Simulation summary

Crystal  Space group  Theory  Result
SrSnO2  Pc  r²SCAN  unit cell volume (8 atoms) 139.2 Å³
Cd3SSe2  Immm  r²SCAN  cell volume (12 atoms) 266.2 Å³
BeSeO4  I-4  r²SCAN  unit-cell volume 154.4 Å³; number of formula units Z 2
ZrHf2Al4  I4/mmm  GGA-PBEsol  cell volume (14 atoms) 262.2 Å³; volume per atom 18.73 Å³
Ru3CdAl4  Pmmm  r²SCAN  cell volume 113.1 Å³; number of formula units Z 1
Ti3TaNb2W3Al3  Imm2  PET-OMat-S+D3(BJ) (machine-learned potential)  unit-cell volume (24 atoms) 385.2 Å³
Bi2Te  P-3m1  r2SCAN+D4  volume of the unit cell (9 atoms) 319.0 Å³
CdMnFeO4  Pnma  PBE+U  unit cell volume (28 atoms) 308.0 Å³
PdCuCoSn  Pmm2  GGA-PBEsol  unit cell volume 112.0 Å³; number of formula units Z 2
NaZnH3  Pm-3m  GGA-PBE  cell volume (Z = 1) 50.04 Å³
YCuSi  P-62m  GGA-PBEsol  conventional cell volume (9 atoms) 156.7 Å³; volume per atom 17.41 Å³
Li4SO  P4/mmm  GGA-PBEsol  volume of the conventional unit cell 68.46 Å³; number of formula units Z 1
α-Sn  Fd-3m  DFT-LDA  volume of the unit cell (8 atoms) 268.8 Å³; volume per atom 33.60 Å³
GeTiO3  Pm-3m  r²SCAN  volume of the unit cell (5 atoms) 57.23 Å³; volume per atom 11.45 Å³
TaMoSe3Te  P3m1  rev-vdW-DF2  volume of the conventional unit cell (12 atoms) 269.4 Å³
LaRu3B2  P6/mmm  GGA-PBEsol  unit-cell volume (6 atoms) 79.74 Å³
ZrPt  Cmcm  MS2  unit cell volume (8 atoms) 150.6 Å³
UCu5  F-43m  PET-MAD-S 1.6 (machine-learned potential)  unit cell volume (24 atoms) 338.4 Å³; volume per atom 14.10 Å³
Pb4GeS3Se2  I4mm  PET-OMAD-S (machine-learned potential)  unit cell volume (Z = 2) 514.8 Å³
Lu2BiO2  I4/mmm  r2SCAN+rVV10  unit-cell volume (Z = 2) 187.0 Å³
BaCuN  Cmcm  r2SCAN+rVV10  cell volume (Z = 4) 255.4 Å³
Ni3Au  Pm-3m  EAM (force field)  volume of the conventional unit cell (4 atoms) 49.50 Å³; volume per atom 12.37 Å³
K2LiScI3Br3  Cm  BEEF-vdW  unit cell volume 701.6 Å³; number of atoms in the cell 20
V6WSi  Pm-3  GAM  volume of the unit cell 107.6 Å³; number of formula units Z 1
CaRu2O6  P-31m  GGA-PBEsol  conventional cell volume 111.4 Å³; number of atoms in the cell 9
NbWO5  C2/c  HSEsol  cell volume V 332.4 Å³; number of formula units Z 4
MgY4Zn2Al  R-3m  r²SCAN  conventional cell volume (hexagonal axes) 579.2 Å³; number of atoms in the cell 24
Mg2CdSe2S  Cmc2_1  GGA-PBEsol  conventional cell volume 612.5 Å³; number of atoms in the cell 24
ordered Mg0.5Hg0.5Se0.25Te0.75  P3m1  HSE  conventional cell volume 264.6 Å³; number of atoms in the cell 8; volume per atom 33.07 Å³
Zr6MoBi2  P-62m  GGA-PBEsol  unit cell volume 198.9 Å³; number of formula units Z 1
Rb2W3Mo3Te6  P-6  r2SCAN+rVV10  unit-cell volume 387.2 Å³; number of atoms in the cell 14
Zr6NiSe2  P-62m  r²SCAN  volume of the unit cell (9 atoms) 175.1 Å³